MgAg<sub>2</sub>SiTe<sub>4</sub> [I-42m] was studied in r2SCAN+rVV10 and r2SCAN, where its elastic stiffness constant C<sub>11</sub> equals 58.6 GPa, its elastic stiffness constant C<sub>12</sub> equals 41.8 GPa, its elastic stiffness constant C<sub>13</sub> equals 40.2 GPa, its elastic stiffness constant C<sub>33</sub> equals 57.0 GPa, its elastic stiffness constant C<sub>44</sub> equals 17.8 GPa and its elastic stiffness constant C<sub>66</sub> equals 18.8 GPa. Within rSCAN, Si<sub>6</sub>CSn<sub>3</sub>Ge<sub>2</sub> [C2] (remark: doubtful: it includes the strain energy of another functional's geometry) is found to have an enthalpy of formation of 0.3 eV per atom. Fe<sub>3</sub>CrSb<sub>4</sub> [P-3m1] was studied in r2SCAN, where its net magnetic moment μ equals 0.0 Bohr magnetons per atom. NiCoLaGe<sub>2</sub> [I-4m2] was studied in r2SCAN, where its J<sub>s</sub> equals 0.22 T and its Fermi-level spin polarization equals -1 %. Within r2SCAN with spin–orbit coupling, electrons in Ge3TeSe2 [P21/m] (remark: The undoped crystal's own electrons and holes change the coefficient by 10 μV/K or more up to 10¹⁸ per cm³ at 300 K, up to 10¹⁹ at 600 K and up to 10²⁰ at 900 K, and the second set's often at heavier doping and lower temperature too. Those values hang on the gap, and on giving electrons and holes the same relaxation time. r2SCAN usually makes a gap too narrow. HSE06 gives these bands a gap of 0.42 eV) is found to have a thermopower at 300 K for a doping level of 1e+18 cm⁻³ of -398 uV/K, a thermopower at 300 K for a doping level of 1e+19 cm⁻³ of -219 uV/K, a thermopower at 300 K for a doping level of 1e+20 cm⁻³ of -72 uV/K and a thermopower at 300 K for a doping level of 1e+21 cm⁻³ of -55 uV/K. ordered W<sub>0.75</sub>Mo<sub>0.25</sub>S<sub>2</sub> [P-6m2] (at 300 K) was studied in r2SCAN+rVV10, where its κ<sub>L</sub> along a equals 180 W/(m K), its κ<sub>L</sub> along b equals 180 W/(m K) and its κ<sub>ph</sub> ∥ c equals 1.4 W/(m K). Within r2SCAN+rVV10 with HSE06 band edges, H at an interstitial site in AlCdSbS [R3m] (in the growth that favours it most) is found to have a formation energy with the Fermi level at midgap of 1.85 eV. Within HSE06, Mg2EuAs2 [P-3m1] (-1% biaxial strain in the (0001) plane) (remark: without LO-TO splitting) is found to have a highest Γ-point phonon frequency of 280 cm^-1. calcium ferrite-type In<sub>2</sub>SrO<sub>4</sub> was studied in r2SCAN, where its crystallographic density D<sub>x</sub> equals 6.81 g/cm^3, its E<sub>compound</sub> − E<sub>competing</sub> phases equals -65 meV/atom and its atomisation energy per atom equals 4.81 eV per atom. Within r2SCAN, Nd<sub>5</sub>As<sub>4</sub>O<sub>12</sub>Cl<sub>3</sub> [P2/c] is found to have a shear modulus of 38.9 GPa, an E of 99.4 GPa, a ν of 0.28, a crystallographic density D<sub>x</sub> of 5.58 g/cm^3, a modulus of hydrostatic compression of 69.1 GPa and an A<sub>U</sub> of 0.51. Within r2SCAN, rhombohedral TaNbCuAl3 [#160] (+2% uniaxial strain along [1-100]) is found to have a ⟨ε<sub>⊥</sub>⟩ of -0.342 %. Within r2SCAN with hybrid band edges, a-Pr<sub>0.5</sub>Si<sub>0.5</sub>O<sub>1.07</sub>N<sub>0.46</sub> on top of GaN (remark: a learned potential made the glass; 4f levels left out) is found to have a barrier height for holes going from the semiconductor to the insulator of -0.07 eV. Within r2SCAN, Sc3CoIr2 [Cmmm] is found to have a density of electronic states at ε<sub>F</sub> of 0.22 per eV per atom. MgV<sub>3</sub>S<sub>6</sub>O<sub>24</sub> [P1] was studied in r2SCAN+U shifted to the HSE06 gap, where its refractive index in the long-wavelength limit equals 1.81, its ε<sub>inf</sub> equals 3.29, its RI at 589 nm equals 1.96, its birefringence Δn at long wavelengths equals 0.058, its birefringence value (Δn) at λ = 589 nm equals 0.665 and its absorption threshold for vertical transitions at α = 1 μm⁻¹ equals 1.91 eV. Within PBEsol, Ga<sub>4</sub>S<sub>4</sub>SeTe [C2/m] is found to have an enthalpy of formation of -0.2 eV per atom. Ti4TaIr3 [I4/mmm] was studied in PBEsol, where its electronic density of states near the Fermi level (within about 0.2 eV) equals 0.476 states/eV per atom, its polycrystalline shear modulus in the Voigt-Reuss-Hill approximation equals 80.34 GPa, its Young's modulus (Voigt–Reuss–Hill average) equals 215.5 GPa, its single-crystal elastic constant C11 equals 346.7 GPa, its single-crystal elastic constant C12 equals 166.2 GPa and its single-crystal elastic constant C13 equals 162.4 GPa. Within r2SCAN, Sn<sub>3</sub>GaCu<sub>4</sub>La<sub>2</sub> [P-4m2] is found to have an intensity reflection coefficient at 450 nm of 47 %, an intensity reflection coefficient at 550 nm of 50 %, an intensity reflection coefficient at 633 nm of 51 % and an intensity reflection coefficient at 650 nm of 51 %. HgRaBr<sub>4</sub> [I4<sub>1</sub>/amd] was studied in r2SCAN+rVV10, where its ΔE(VB1–VB2) equals 0.00 eV. SnSb<sub>2</sub>F<sub>8</sub> [C2/m] was studied in r2SCAN+rVV10, where its E above hull equals 120 meV/atom, its atomisation energy per atom equals 3.84 eV per atom, its crystallographic density D<sub>x</sub> equals 4.73 g/cm^3 and its formation energy with SOC equals -2.363 eV per atom. Within r2SCAN+rVV10, C<sub>2</sub>H<sub>3</sub>InO<sub>5</sub> [I-42d] is found to have an elastic stiffness constant C<sub>11</sub> of 65.3 GPa, an elastic stiffness constant C<sub>12</sub> of 16.8 GPa, an elastic stiffness constant C<sub>13</sub> of 30.4 GPa, an elastic stiffness constant C<sub>33</sub> of 73.5 GPa, an elastic stiffness constant C<sub>44</sub> of 14.4 GPa and an elastic stiffness constant C<sub>66</sub> of 1.6 GPa. Ga<sub>2</sub>PtPd<sub>3</sub>La<sub>2</sub> [P3m1] was studied in r2SCAN, where its energy width ΔE of the hyperbolic window equals 0.00 eV and its average imaginary part of the interband relative permittivity (800–2500 nm) equals 32. CuO<sub>5</sub>Se [P2<sub>1</sub>2<sub>1</sub>2<sub>1</sub>] was studied in r2SCAN, where its average Bader charge of Cu equals 1.24 e, its average Bader charge of Se equals 2.08 e and its average Bader charge of O equals -0.66 e. Within r2SCAN+rVV10 with HSE06 band edges, substitutional Co on the Ba site in Ba<sub>2</sub>OSe [Pmn2<sub>1</sub>] (site 2a at 0 0.07 0) (remark: further charges may be stable) is found to have a ZPL (h⁺ capture at q = -1) of 1.76 eV, a relaxation energy E<sub>rel</sub> (hole capture, initial charge -1) of 0.63 eV, an average phonon energy ⟨ħω⟩ for hole trapping at a defect of charge -1 of 28 meV, a lower bound on the electron–phonon coupling strength (Huang–Rhys S) for hole capture at defect charge -1 of 22.5, a ΔE<sub>b</sub> (classical, nonradiative hole capture, q = -1) of 0.52 eV and an emission peak energy for radiative hole capture in charge state -1 of 1.14 eV. Within HSE06, ZnAu<sub>3</sub> [P-6m2] is found to have a frequency of the lowest Γ-point optical mode (negative values denote imaginary frequencies) of 36.61 cm^-1. Within r2SCAN, CuPd<sub>5</sub>Ti<sub>2</sub> [I4/mmm] is found to have a density of electronic states at ε<sub>F</sub> of 0.64 per eV per atom. Within r2SCAN+U, WCo<sub>2</sub>Sr<sub>3</sub>O<sub>9</sub> [C2/m] is found to have an E above hull of 16 meV/atom and a crystallographic density D<sub>x</sub> of 6.49 g/cm^3. FeCo [Pmma] was studied in PBEsol+DMFT (remark: not the ground state), where its largest persistent d-electron local moment in the paramagnet equals 0.819 Bohr magnetons, its largest instantaneous d-electron local moment equals 1.987 Bohr magnetons and its m*/m<sub>band</sub> equals 1.868. Within r2SCAN, ZnCu<sub>8</sub>Ni<sub>2</sub> [C2/m] is found to have an electric field gradient V<sub>zz</sub> at Ni of -0.97 ×10²¹ V/m², an EFG asymmetry (Ni) of 0.03, an absolute value of the nuclear quadrupole coupling constant of nickel of 3.79 MHz, a max. NQR freq. (Ni) of 1.89 MHz, an electric field gradient V<sub>zz</sub> at Zn of 1.92 ×10²¹ V/m² and an EFG asymmetry (Zn) of 0.01. Within r2SCAN, Ga<sub>4</sub>PAsSb<sub>2</sub> [Pmm2] (+0.75% uniaxial strain along [010]) (remark: without LO-TO splitting) is found to have a highest Γ-point phonon frequency of 326 cm^-1. Within r2SCAN, UAuGa5 [P4/mmm] is found to have a shear modulus of 46 GPa and an E of 118 GPa. α-Pt<sub>2</sub>Si(112) on top of orthorhombic antiperovskite Ca<sub>3</sub>AsN(100) was studied in r2SCAN+rVV10 (remark: this method failed a lab check: work of separation), where its interfacial work of separation equals 1.81 J m-2. Pt<sub>2</sub>Fe [I4<sub>1</sub>/amd] was studied in r2SCAN, where its cell volume per atom equals 14 Å³ per atom.